First-principles data

Formula	Space group	System	Method	Remark	Result	expt.
SiTe2	Ibam	-	r2SCAN	-	density 4.17 g/cm³; energy above competing phases 24 meV/atom; cohesive energy 3.15 eV/atom	SiTe2 (phase not stated): density = 4.39 g/cm³
YIr2Si	I41/amd	-	r2SCAN	-	absorption of a small sphere in water (400 to 700 nm) 13 μm²/μm³; absorption of a small sphere in water (700 to 1350 nm) 3.7 μm²/μm³	-
film of TaN(10-10) [P-62m] on Si3N4(10-10) [P6_3/m]	-	-	r2SCAN+rVV10	this method failed a lab check: work of separation	work of separation 4.25 J/m²	-
Ta2Nb2Ru5Co	P-1, triclinic	-	HSE06	-	density of states within about 0.4 eV of the Fermi level 0.315 states/eV per atom	-
V2Se9	C2/c, monoclinic	T = 300 K	r2SCAN+rVV10	-	cubic forces at classical thermal displacements percent of harmonic 18; four phonon percent of heat carrying phonons scattering 12; tunnelling percent of conductivity 8	-
delafossite AgInO2	-	indium interstitial	r2SCAN with HSE06 band edges	further charges may be stable	emission width at 300 K (electron capture at charge +2) 0.28 eV	-
V2B3	Cmcm, orthorhombic	-	r2SCAN	-	plasma energy 4.6 eV; root mean square Fermi speed 0.41 ×10⁶ m/s; coupling weighted logarithmic mean phonon energy 42 meV; coupling weighted root mean square phonon energy 50 meV; lambda times mean square phonon energy 800 meV²; phonon energy below which half of lambda lies 37 meV	-
2D heterostructure Bi2Se3/WSe2	-	-	r2SCAN+rVV10	unreliable, as it has next to no gap	binding energy 15.30 meV/Å²; spacing 3.453 Å	-
RbGeI2Br	Cm	-	r2SCAN+rVV10	-	field gradient Vzz (Br) 32.0 ×10²¹ V/m²; field gradient's asymmetry (Br) 0.00; quadrupole coupling size (Br) 239 MHz; highest NQR line (Br) 119 MHz	-
LuAg3Br6	C2/m, monoclinic	-	r2SCAN+rVV10	-	density 5.96 g/cm³; energy above competing phases 33 meV/atom; cohesive energy 3.35 eV/atom	-
Au3SnP7	P2_1/m, monoclinic	selenium substitutional on phosphorus, Wyckoff position 4f (0.28, 0.09, 0.2), growth conditions most favorable for the defect	r2SCAN with HSE06 band edges	-	formation energy with Fermi level in mid gap 1.50 eV	-
SrDyAgSe3	P2_1/m, monoclinic	-	r2SCAN+rVV10 shifted to the HSE06 gap	-	refractive index at 589 nm (at 16° from c) 2.74; refractive index at 589 nm (at 31° from a) 2.78; refractive index at 589 nm (along b) 2.86	-
La2YLuO6	P-6m2, hexagonal	-	HSE06	-	calculated band gap 3.19 eV	-
La3Fe2Al3	C2/m, monoclinic	-	r2SCAN	-	states at the Fermi level per eV per atom of its element (La 5d) 0.59; states at the Fermi level per eV per atom of its element (La 4f) 0.077; states at the Fermi level per eV per atom of its element (Fe 3d) 0.55; states at the Fermi level per eV per atom of its element (Al 3p) 0.34	-
ZnInAlTe2Se2	P1, triclinic	-	HSE06	-	calculated least direct gap 2.11 eV; calculated band gap with spin-orbit coupling 1.96 eV; calculated least direct gap with spin-orbit coupling 1.96 eV	-
La6In2CO	Fm-3m, cubic	-	r2SCAN	-	permittivity at 633 nm (ε1) -4.1; permittivity at 633 nm (ε2) 19	-